Simulation summary

r2SCAN run on monoclinic Zr2AlGe (zirconium aluminum germanide) (space group P21/m, no. 11) finished: unit cell volume (Z = 2) = 154.0 Å³
PBEsol run on D019 GaFe3 finished: cell volume = 92.39 Å³, number of formula units Z = 2, volume per atom = 11.55 Å³
MACE-MPA-0 (machine-learned potential) run on orthorhombic ordered Si0.75Ge0.25O2 (space group Pmm2, no. 25) finished: unit cell volume (24 atoms) = 203.8 Å³
AM05 run on tetragonal Al5P3As2 (space group I-4m2, no. 119) finished: volume of the unit cell = 430.1 Å³, number of formula units Z = 2
LAK run on In4SbAs3 (space group P-43m) finished: unit cell volume = 254.2 Å³, number of formula units Z = 1, volume per atom = 31.77 Å³
HSE06 run on tetragonal ordered Mg0.6Zn0.4Se (space group I-4m2, no. 119) finished: volume of the conventional unit cell (20 atoms) = 501.0 Å³, volume per atom = 25.05 Å³
r2SCAN run on tetragonal Pd5SbP (space group P4/mmm, no. 123) finished: conventional cell volume (7 atoms) = 110.5 Å³
r²SCAN+rVV10 run on KSbTe (space group P21/m) finished: unit-cell volume = 227.3 Å³, number of formula units Z = 2
r2SCAN run on Fe3CoSi4 (space group R3) finished: volume of the unit cell (hexagonal axes) = 259.0 Å³, number of atoms in the cell = 24
r2SCAN run on monoclinic Ta-Mo-Co compound TaMoCo2 (space group P21/m, no. 11) finished: cell volume = 106.6 Å³, number of formula units Z = 2
r2SCAN run on trigonal Sr5Sb4O15 (space group P-3m1, no. 164) finished: conventional cell volume = 319.8 Å³, number of formula units Z = 1, volume per atom = 13.33 Å³
PBEsol run on orthorhombic Ni-Ir compound Ni2Ir (space group Cmcm, no. 63) finished: volume of the conventional unit cell = 139.7 Å³, number of atoms in the cell = 12
PBEsol run on CuAu-ordered GaAs0.5Sb0.5 (remark: doubtful) finished: unit cell volume (4 atoms) = 102.4 Å³
r2SCAN run on cubic KPF6 (space group Fm-3m, no. 225) finished: cell volume V = 614.1 Å³, number of formula units Z = 4
r²SCAN+U run on Ni2CrSnO6 (space group R3) finished: unit-cell volume (hexagonal axes, Z = 3) = 307.2 Å³
PBEsol run on cubic Pu-Mg compound PuMg2 (space group Fd-3m, no. 227) finished: volume of the conventional unit cell (Z = 8) = 590.7 Å³
r2SCAN run on triclinic Y4Zr3O12 (yttrium zirconium oxide) (space group P-1, no. 2) finished: unit cell volume = 251.9 Å³, number of formula units Z = 1, volume per atom = 13.26 Å³
PBEsol run on D022 TiAl3 (space group I4/mmm) finished: unit cell volume (8 atoms) = 124.5 Å³
PBEsol run on triclinic Sn4PbAs2 (tin lead arsenide) (space group P1, no. 1) finished: cell volume V = 416.5 Å³, number of atoms in the cell = 14
Stillinger-Weber (force field) run on CdZn4SSe4 (space group Imm2) finished: conventional cell volume = 463.0 Å³, number of formula units Z = 2
PBE+U run on trigonal Mo2WS9 (molybdenum tungsten sulfide) (space group P-3m1, no. 164) finished: volume of the conventional unit cell = 308.5 Å³, number of atoms in the cell = 12
r²SCAN+rVV10 run on monoclinic Sn2Al2GaInZn2N8 (space group Pc, no. 7) finished: conventional cell volume = 400.6 Å³, number of formula units Z = 2
HSEsol run on orthorhombic BaGe6 (barium germanide) (space group Cmcm, no. 63) finished: volume of the unit cell (Z = 4) = 648.0 Å³, volume per atom = 23.14 Å³
PET-OMat-S (machine-learned potential) run on tetragonal GaCu2AsSe4 (space group I-42m, no. 121) finished: unit-cell volume (Z = 2) = 380.6 Å³